Calculated properties

Sr2HfPt4Ga3 (P-4m2)
functional: DFT-r2SCAN
N(EF): 0.65 per eV per atom

τ-MnAl (P4/mmm)
functional: DFT-r2SCAN
root mean square atomic displacement (Mn, ∥ c, 298 K): 0.074 Å
u_rms,⊥c(Mn, 298 K): 0.068 Å
root mean square atomic displacement (Al, ∥ c, 298 K): 0.078 Å
u_rms,⊥c(Al, 298 K): 0.070 Å

TiSbS2 (C2/c)
functional: DFT-r2SCAN
Drude plasma frequency: 4.64 eV
Fermi velocity vF (rms): 5.79 ×10⁵ m/s
resistivity–mean free path product (ρλ): 14.6 ×10⁻¹⁶ Ω m²
minimum plasma frequency: 3.80 eV
ωp,max: 5.05 eV
resistivity–mean free path product along the best axis: 12.7 ×10⁻¹⁶ Ω m²

PbMgO3 (R3c)
functional: DFT-r2SCAN
constant-volume specific heat capacity at 298 K: 0.351 J g⁻¹ K⁻¹

Sc2ZrSnN (P4/mmm)
functional: DFT-r2SCAN
width of the energy range where the principal components of Re ε differ in sign: 0.00 eV
⟨ε2^inter⟩ (800–2500 nm): 24

Lu2Cu(SO4)2(TeO3)2 (P-1)
functional: r²SCAN+rVV10
ΔHf: -2.01 eV atom⁻¹

Nb2RhPt (I4/mmm)
functional: DFT-r2SCAN
Bader partial charge averaged over Nb sites: 1.09 e
Bader partial charge averaged over Rh sites: -0.82 e
Bader partial charge averaged over Pt sites: -1.35 e

AuVS2 (P63/mmc)
functional: r²SCAN+U
remark: without LO-TO splitting
highest-frequency Γ mode without LO–TO splitting: 458 cm-1

MgZn3S4 (I-42m)
functional: DFT-r2SCAN
square of the largest thickness-shear coupling factor k: 1.1 %
maximum e31,f: 0.19 C m⁻²
highest figure of merit for piezoelectric energy harvesting: 0.49 GPa

LaCuMgSe3 (P21/m)
functional: DFT-r2SCAN
Fröhlich polaron constant α of conduction electrons: 1.26
electron polaron binding energy: 35 meV
e⁻ polaron eff. mass: 0.66 m₀
αh: 2.15
hole-polaron binding energy Eb: 60 meV
effective mass of the hole polaron: 2.0 m₀

stibioclaudetite (SbAsO3), Cl_O, site 4e at 0.02 0.59 0.67, in the growth that favours it most
functional: r²SCAN+rVV10 with HSE06 band edges
remark: further charges may be stable
defect formation energy ΔHD,q (q = +1, EF = EV): -0.88 eV
defect formation energy ΔHD,q (q = 0, EF = EV): 2.50 eV
defect formation energy ΔHD,q (q = -1, EF = EV): 5.17 eV

K2LiSrCl5 (Cmc21)
functional: r²SCAN+rVV10
energy above the convex hull: 24 meV per atom
cohesive energy (E_coh): 3.78 eV atom⁻¹
mass density: 2.42 g/cm^3

Ba2In3Ge (Pmm2)
functional: DFT-r2SCAN
first-neighbor distance r(In–Ge): 2.68 Å
shortest In–In distance: 2.77 Å
first-neighbor distance r(Ba–In): 3.69 Å
first-neighbor distance r(Ba–Ge): 3.72 Å

BaRuGaP (P4/nmm)
functional: DFT-r2SCAN
450 nm reflectance: 37 %
550 nm reflectance: 47 %
633 nm reflectance: 53 %
650 nm reflectance: 55 %

Mg3Ta6O11 (P-3m1), holes
functional: r²SCAN with spin–orbit coupling
remark: The undoped crystal's own electrons and holes change the coefficient by 10 μV/K or more up to 10¹⁹ per cm³ at 600 K and up to 10²⁰ at 900 K, and the second set's often at heavier doping and lower temperature too. Those values, of which some even have their sign reversed, hang on the gap, and on giving electrons and holes the same relaxation time. r2SCAN usually makes a gap too narrow. HSE06 gives these bands a gap of 1.17 eV
Seebeck coefficient at room temperature and a carrier concentration of 1e+18 cm⁻³: 552 μV K⁻¹
Seebeck coefficient at room temperature and a carrier concentration of 1e+19 cm⁻³: 355 μV K⁻¹
Seebeck coefficient at room temperature and a carrier concentration of 1e+20 cm⁻³: 173 μV K⁻¹
Seebeck coefficient at room temperature and a carrier concentration of 1e+21 cm⁻³: 55 μV K⁻¹

Ag4Au5 (I4/mmm)
functional: DFT-r2SCAN
atomic volume: 17.4 Å^3/atom

V2Mn21C6 (P1)
functional: DFT-r2SCAN
V 3d partial density of states at the Fermi level per eV per V atom: 0.28
Mn 3d partial density of states at the Fermi level per eV per Mn atom: 0.56
C 2p partial density of states at the Fermi level per eV per C atom: 0.087

MnPt2AsF3 (P4/nmm)
functional: r²SCAN+rVV10
remark: the magnetic order is undecided
total magnetic moment per atom: 0.69 μB/atom

Sc2TeO6 (P42/mnm)
functional: DFT-r2SCAN
mh* (ab plane): 1.9 m₀
hole effective mass along c: 2.1 m₀

CoNiSi (Pnma)
functional: r²SCAN with spin–orbit coupling
magnetocrystalline anisotropy constant: 0.25 MJ/m³
magnetocrystalline energy: 0.050 meV per magnetic atom
magnetocrystalline anisotropy field μ₀H_A: 2.7 T
κ (magnetic hardness): 2.41
theoretical limit of the magnetic energy product (BH)_max: 11 kJ/m³
magnetic polarization J (spin only): 0.23 T

Ca2EuV2O8 (R-3m)
functional: DFT-r2SCAN
magnetic moment on the europium atom: 6.63 μ_B
magnetic moment on the vanadium atom: 0.08 μ_B

CuCo2FeCr8S16 (R3m)
functional: DFT-r2SCAN
bulk elastic modulus: 94 GPa

NaLaMgTeO6 (P21/m)
functional: DFT-HSE06
calculated direct band gap: 4.74 eV
calculated band-gap energy (incl. SOC): 4.72 eV
calculated min. direct gap (incl. SOC): 4.74 eV

(C8H14N2)Cl2 (P-1)
functional: DFT-HSE06
calculated direct band gap: 5.14 eV
calculated band-gap energy (incl. SOC): 4.95 eV